{"formula": "Y₃Ni₂", "sg": "R3̄, no. 148", "xc": "DFT (r2SCAN)", "volume of the conventional unit cell (hexagonal axes) [Å³]": 1014, "number of formula units Z": 9}
{"formula": "HfZr₂Si₂", "sg": "P3m1, no. 156", "xc": "DFT (r2SCAN)", "volume of the conventional unit cell [Å³]": 217.6, "number of formula units Z": 2, "volume per atom [Å³]": 21.76}
{"formula": "HfZnGa₂", "sg": "P4₂/mmc, no. 131", "xc": "DFT (r2SCAN)", "volume of the conventional unit cell [Å³]": 129.2, "number of atoms in the cell": 8, "volume per atom [Å³]": 16.15}
{"formula": "BaAl₄O₇", "sg": "Pnma, no. 62", "xc": "DFT (r2SCAN)", "volume of the conventional unit cell [Å³]": 648.0, "number of formula units Z": 4}
{"formula": "InCuAl₂O₄", "sg": "P6̄m2, no. 187", "xc": "DFT (PBE)", "volume of the conventional unit cell [Å³]": 89.63, "number of atoms in the cell": 8}
{"formula": "Nb₃Mn₂Ag", "sg": "P4/mmm, no. 123", "xc": "HISS", "volume of the conventional unit cell [Å³]": 92.68, "number of atoms in the cell": 6}
{"formula": "HeTi₄Al₄", "sg": "I4/mmm, no. 139", "xc": "DFT (r2SCAN)", "volume of the conventional unit cell (Z = 2) [Å³]": 270.9}
{"formula": "Ti₄MoPd₃", "sg": "P4/mmm, no. 123", "xc": "PET-MAD-S 1.6 (machine-learned potential)", "volume of the conventional unit cell (8 atoms) [Å³]": 125.9, "volume per atom [Å³]": 15.73}
{"formula": "Hg₂AsBr", "sg": "R3m, no. 160", "xc": "PW91", "volume of the conventional unit cell (hexagonal axes, Z = 3) [Å³]": 373.2}
{"formula": "Ta5NbTe6", "sg": "P-62m", "xc": "DFT (PBEsol)", "volume of the conventional unit cell [Å³]": 250.5, "number of atoms in the cell": 12}
{"formula": "Zr₃Ir₂Cu", "sg": "Cmmm, no. 65", "xc": "SevenNet-l3i5 (machine-learned potential)", "remark": "doubtful: it relaxed to a cell whose proportions differ from the given one's by over 8%", "volume of the conventional unit cell [Å³]": 217.5, "number of atoms in the cell": 12}
{"formula": "wadsleyite (Mg₂SiO₄)", "sg": "Imma, no. 74", "xc": "PET-OMAD-S (machine-learned potential)", "volume of the conventional unit cell (Z = 8) [Å³]": 542.5, "volume per atom [Å³]": 9.688}
{"formula": "CaPd₆Ag", "sg": "P6₃/mmc, no. 194", "xc": "DFT (r2SCAN)", "volume of the conventional unit cell [Å³]": 258.2, "number of atoms in the cell": 16}
{"formula": "AuSn", "sg": "P21/m", "xc": "DFT (r2SCAN)", "volume of the conventional unit cell (Z = 2) [Å³]": 89.12}
{"formula": "ScVCl6", "sg": "P-31m", "xc": "vdW-DF-cx", "volume of the conventional unit cell (8 atoms) [Å³]": 198.3, "volume per atom [Å³]": 24.78}
{"formula": "ZrBr4", "sg": "P2/c", "xc": "PBE+D3(BJ)", "volume of the conventional unit cell (10 atoms) [Å³]": 323.2, "volume per atom [Å³]": 32.32}